HfZr3S8 [P-3m1] by PBE+D3(BJ) -> cell volume V (12 atoms) 261.4 Å³
NaCdSbS3 [C2/c] by DFT-HSE06 -> cell volume V (Z = 8) 1154 Å³
RhSn2 [Cmce] by DFT-r2SCAN -> unit cell volume (24 atoms) 492.0 Å³
C10H6Tl2F4N4 [C2/m] by rVV10 -> unit cell volume 644.5 Å³, number of atoms in the cell 52
gamma-TaON by r²SCAN+rVV10 -> unit cell volume (Z = 8) 321.1 Å³
Ag4WTe4 [P-1] by r²SCAN+rVV10 -> cell volume (72 atoms) 1780 Å³, volume per atom 24.72 Å³
Mg2ZnO3 [P42/mmc] by DFT-HSE06 -> unit cell volume (Z = 2) 174.6 Å³
Ti2NP [R-3m] by DFT-PBE -> unit cell volume (hexagonal axes) 149.0 Å³, number of formula units Z 3
Ag12CuIn3 [P4/mmm] by SevenNet-l3i5 (machine-learned potential) -> cell volume V (Z = 1) 295.6 Å³
Sr8Rh3TaO16 [I-4] by DFT-r2SCAN -> cell volume V 778.4 Å³, number of formula units Z 2, volume per atom 13.90 Å³
ZnAs2 [Pa-3] by PET-OMat-S (machine-learned potential) -> unit cell volume (Z = 4) 239.9 Å³, volume per atom 19.99 Å³
YAsTe [Pnma] by r²SCAN+rVV10 -> unit-cell volume (Z = 4) 301.3 Å³
CaMg2N2 [P-3m1] by PET-OMAD-S (machine-learned potential) -> unit-cell volume 65.21 Å³, number of atoms in the cell 5
Ni2TiAl [P63/mmc] by DFT-r2SCAN -> volume of the conventional unit cell (8 atoms) 104.4 Å³, volume per atom 13.05 Å³
rock-salt NbC [Fm-3m] by DFT (LDA) -> cell volume 86.65 Å³, number of atoms in the cell 8
GaSb by DFT-PBEsol -> conventional cell volume (8 atoms) 228.3 Å³, volume per atom 28.53 Å³
Cs3AsF6 [Fm-3m] by DFT-PBEsol -> cell volume (40 atoms) 893.5 Å³
LaUO4 [C2/c] by DFT-PBE -> conventional cell volume 352.8 Å³, number of formula units Z 4, volume per atom 14.70 Å³
B1 LiH by vdW-DF2 -> volume of the unit cell (8 atoms) 65.60 Å³
Nb2Ti3V4 [P-3m1] by DFT-PBEsol -> unit-cell volume 136.3 Å³, number of atoms in the cell 9, volume per atom 15.14 Å³
Ta3NbMn2 [Fmm2] by MACE-MPA-0 (machine-learned potential) -> unit cell volume (24 atoms) 386.2 Å³
Na3Ba2YbBiSb2 [Amm2] by r²SCAN+rVV10 -> unit cell volume 589.1 Å³, number of atoms in the cell 18
CdMnVO4 [Imma] by r²SCAN+U -> unit cell volume (28 atoms) 338.8 Å³
TlUOsO6 [Imma] by DFT-r2SCAN -> volume of the unit cell 605.2 Å³, number of formula units Z 4